Computed values

rhombohedral CaSb2Te4 (R-3m) / AMSET (on r²SCAN's bands) / μ_n in the cell 259.3 cm²/(V s) / hole mobility μ_p in the solar cell 116.3 cm²/(V s)
hexagonal RhSCl (P63mc), light: 405, lifetime: 1, gap: HSE06, bands: semilocal / AMSET (on r²SCAN's bands) / μ_n in the cell 16.4 cm²/(V s) / hole mobility μ_p in the solar cell 9.9 cm²/(V s)